Calculated properties

Task: estimate the PBE result for CsRbSnCl6 in No. 216.
Answer: cell volume 1178 Å³ and number of atoms in the cell 36

Task: estimate the PBE+D3(BJ) result for Hf3Ti2Se6Te4 in No. 156.
Answer: unit cell volume 369.0 Å³ and number of formula units Z 1

Task: estimate the PET-MAD-S 1.6 (machine-learned potential) result for TiNbRu6 in P4/mmm.
Answer: unit cell volume (Z = 1) 114.4 Å³

Q: What does r2SCAN+rVV10 give for Sr2Mg12Pd7 in No. 174?
A: The volume of the unit cell (21 atoms) is 425.0 Å³.

Task: estimate the r²SCAN result for Ca2ScAgTe4 in No. 10.
Answer: unit-cell volume (8 atoms) 236.5 Å³

Task: estimate the PET-OMat-S (machine-learned potential) result for BaTl2 in P6/mmm.
Answer: conventional cell volume 107.8 Å³ and number of atoms in the cell 3

Q: What does PBEsol give for YFe2Si2 in No. 139?
A: The unit-cell volume is 144.8 Å³ and the number of formula units Z is 2.

Q: What does r²SCAN give for YSeCl in Pmmn?
A: The cell volume (Z = 2) is 178.7 Å³.

Q: What does PBE+U give for AgCoSi2O6 in No. 15?
A: The unit cell volume (Z = 4) is 469.2 Å³.

Q: What does r²SCAN give for Li2ZnGeO4 in No. 7?
A: The unit cell volume is 172.5 Å³, the number of atoms in the cell is 16 and the volume per atom is 10.78 Å³.

Q: What does MS2 give for Ca4SnP in No. 123?
A: The cell volume V is 185.5 Å³ and the number of formula units Z is 1.

Task: estimate the r²SCAN result for TiRhCuSn in No. 216.
Answer: unit-cell volume (Z = 4) 246.2 Å³ and volume per atom 15.39 Å³

Q: What does PET-OMAD-S (machine-learned potential) give for Na2TlScCl6 in P4/mmm?
A: The cell volume V (Z = 1) is 313.1 Å³.

Task: estimate the BLYP result for TiAg2Sb in No. 123.
Answer: volume of the unit cell (4 atoms) 81.67 Å³

Task: estimate the HSE06 result for Rb2CdSnTe4 in No. 121.
Answer: cell volume 604.5 Å³ and number of atoms in the cell 16

Task: estimate the LDA result for AlB4P5 in No. 160.
Answer: unit cell volume (hexagonal axes, 30 atoms) 382.5 Å³ and volume per atom 12.75 Å³